Simulation summary

- Ni3ZnAlGe5 in Immm: r²SCAN calculated bandgap energy 0.00 eV